First-principles data

## NaCaHCl₂ (P4/nmm)
r2SCAN results
formation energy per atom: -1.87 eV atom⁻¹

## BaMoF₆(101̄) surface (P1̄), outermost layer F, subsurface F, F and BaMo
r2SCAN+U results
site-projected magnetic moment of the outermost Mo atoms: 1.07 μ_B

## ScRh₂Si₂ (I4/mmm), on the lattice of ScCu2Si2
PBEsol results
ρ0 × λ (∥ c): 8.903 10⁻¹⁶ Ω m²

## KCdVCl₆ (Cc)
r2SCAN+U+rVV10 results
nearest-neighbour bond length d(V–Cl): 2.39 Å
nearest-neighbour bond length d(Cd–Cl): 2.61 Å
nearest-neighbour bond length d(K–Cl): 3.07 Å

## CoRuAl (P3m1)
HSE06 results
computed energy band gap: 0.00 eV

## LiNd₂HO₃ (Immm)
r2SCAN results
rms atomic displacement of lithium per Cartesian direction at 298 K: 0.119 Å
rms atomic displacement of neodymium per Cartesian direction at 298 K: 0.064 Å
rms atomic displacement of oxygen per Cartesian direction at 298 K: 0.079 Å
rms atomic displacement of hydrogen per Cartesian direction at 298 K: 0.143 Å

## Bi₆S₁₁I (P1), middle pair
r2SCAN+D3(BJ) results
computed max. energy gap near EF: 1.379 eV
computed energy separation between the highest filled and lowest empty states: 1.379 eV

## CsLaCdO₃ (P2₁/m)
r2SCAN results
nearest-neighbour bond length d(Cd–O): 2.07 Å
nearest-neighbour bond length d(La–O): 2.37 Å
nearest-neighbour bond length d(Cs–O): 2.85 Å

## MgPd₂ZnAl₂ (P3̄m1)
r2SCAN results
imaginary part of the dielectric constant due to interband transitions at 3 eV: 10
imaginary part of the dielectric constant due to interband transitions at 5 eV: 5.3

## Au₆Ag₅Ge (C2/m)
PBEsol results
Debye temperature derived from elastic moduli: 163.4 K

## Zr2MoO6 (P-1)
r2SCAN+U results
shear modulus G: 107 GPa
Young's modulus (Y): 279 GPa
transverse contraction ratio: 0.30
crystallographic density Dx: 6.08 g/cm³
bulk modulus: 224 GPa
universal anisotropy index A^U: 0.84

## Rb₃NpSe₄ (P2/c)
HSE06 results
computed energy band gap: 0.98 eV

## CoIr₃ (P6₃/mmc)
r2SCAN results
3d-projected local density of states at the Fermi level per eV per cobalt atom: 1.11
5d-projected local density of states at the Fermi level per eV per iridium atom: 0.68

## AgCdZnTe₃(101̄8) surface (P3̄m1)
r2SCAN+rVV10 results
surface energy per unit area: 0.30 J/m2

## BaZnBiAs (I4/mmm)
r2SCAN+rVV10 results
Ba 5p PDOS per atom integrated over occupied states: 6.0
mean energy of the filled barium 5p states measured from the Fermi level: -13.99 eV
Zn 3d PDOS per atom integrated over occupied states: 10
mean energy of the filled zinc 3d states measured from the Fermi level: -7.96 eV
Bi 6s PDOS per atom integrated over occupied states: 1.8
mean energy of the filled bismuth 6s states measured from the Fermi level: -10.54 eV

## MgAg2Sb (P4/mmm)
r2SCAN results
ħω_p: 6.09 eV
root mean square (RMS) electron velocity on the Fermi surface: 11.3 ×10⁵ m/s
product of electrical resistivity ρ and carrier mean free path λ: 16.0 ×10⁻¹⁶ Ω m²
min. plasma freq.: 5.73 eV
maximum plasma frequency: 6.76 eV
ρ × λ (best axis): 14.0 ×10⁻¹⁶ Ω m²